Calculated properties

Formula & Space group & Case & Method & Result \\
\hline
Hf4CN3 & R-3m & (01-18) surface & RPBE & E$_{ads}$(H) from RPBE -0.39 eV; E$_{ads}$(N) from RPBE 0.01 eV; hydrogen adsorption energy minus nitrogen adsorption energy calculated with the RPBE functional -0.395 eV \\
D024 HfPd3 & P63/mmc & (0001) surface, slab: large & RPBE & E$_{ads}$(H) from RPBE -0.56 eV; RPBE-calculated adsorption energy E$_{ads}$ for CO -1.19 eV; H adsorption energy minus CO adsorption energy (RPBE) 0.63 eV \\
(110) Al$_{2}$CoRu surface & Fm$\bar{3}$m & - & RPBE & E$_{ads}$(H) from RPBE -0.58 eV \\
HoCo2Ga & Pmma & (001) surface & RPBE & E$_{ads}$(H) from RPBE -0.23 eV; E$_{ads}$(N) from RPBE -0.35 eV; hydrogen adsorption energy minus nitrogen adsorption energy calculated with the RPBE functional 0.12 eV \\